Computed values

With r²SCAN + SOC, we obtain for conduction electrons in FeGeSe [P2_1/c, no. 14] (remark: The undoped crystal's own electrons and holes change the coefficient by 10 μV/K or more up to 10¹⁹ per cm³ at 600 K and up to 10²⁰ at 900 K, and the second set's often at heavier doping and lower temperature too. Those values hang on the gap, and on giving electrons and holes the same relaxation time. r2SCAN usually makes a gap too narrow) a Seebeck coefficient α for a doping density of 1e+18/cm³ at 900 K of -148 uV/K, a Seebeck coefficient α for a doping density of 1e+19/cm³ at 900 K of -167 uV/K, a Seebeck coefficient α for a doping density of 1e+20/cm³ at 900 K of -264 uV/K and a Seebeck coefficient α for a doping density of 1e+21/cm³ at 900 K of -176 uV/K. With HSE06 + SOC, we obtain for conduction electrons in Sn2SrF6 [C2/c, no. 15] a Seebeck coefficient α for a doping density of 1e+18/cm³ at 900 K of -736 uV/K, a Seebeck coefficient α for a doping density of 1e+19/cm³ at 900 K of -537 uV/K, a Seebeck coefficient α for a doping density of 1e+20/cm³ at 900 K of -340 uV/K and a Seebeck coefficient α for a doping density of 1e+21/cm³ at 900 K of -146 uV/K.